Simulation summary

PBE+U gives tetragonal Ni2CoF6 (space group #136) a unit-cell volume (Z = 2) of 210.1 Å³. MACE-MPA-0 (machine-learned potential) gives monoclinic AgNaGeS3 (space group #4) a unit-cell volume (Z = 2) of 295.5 Å³. GGA-PBEsol gives cubic PdSc (space group #221) a unit-cell volume of 34.86 Å³, a number of formula units Z of 1 and a volume per atom of 17.43 Å³. r²SCAN predicts that ErScWO6 (space group P312) has a unit-cell volume (9 atoms) of 107.5 Å³.